* PbIrF7 in #2, 193Ir Mössbauer effect: r2SCAN+rVV10 δIS (Ir, rel. to Ir metal) -0.42 mm/s
* Ho5Ir2 in #15, 193Ir Mössbauer effect: r2SCAN meta-GGA δIS (Ir, rel. to Ir metal) 2.77 mm/s
* Ca3CoIrO6 in #15, 193Ir Mössbauer effect: r2SCAN meta-GGA δIS (Ir, rel. to Ir metal) -0.74 mm/s
* TiRh6Ir in #225, 193Ir Mössbauer effect: r2SCAN meta-GGA δIS (Ir, rel. to Ir metal) 0.73 mm/s, QS(Ir) 0.00 mm/s
* Co2Ni3Ir in #65, 193Ir Mössbauer effect: r2SCAN meta-GGA δIS (Ir, rel. to Ir metal) 0.77 mm/s
* CaIr3Si2 in #191, 193Ir Mössbauer effect: r2SCAN meta-GGA δIS (Ir, rel. to Ir metal) -0.14 mm/s
* Zr2IrAs in P21/m, 193Ir Mössbauer spectrum: r2SCAN meta-GGA δIS (Ir, rel. to Ir metal) 2.07 mm/s
* CsFeIrO6 in P312, 193Ir Mössbauer spectrum: r2SCAN meta-GGA δIS (Ir, rel. to Ir metal) 1.77 mm/s
* LaIrZn3 in #63, 193Ir Mössbauer effect: r2SCAN meta-GGA δIS (Ir, rel. to Ir metal) 1.19 mm/s
* Hf2Fe3Ir in #194, 193Ir Mössbauer effect: r2SCAN meta-GGA δIS (Ir, rel. to Ir metal) 1.80 mm/s
* double perovskite Sr2YIrO6 in #225, 193Ir Mössbauer effect: r2SCAN meta-GGA δIS (Ir, rel. to Ir metal) 0.16 mm/s, QS(Ir) 0.00 mm/s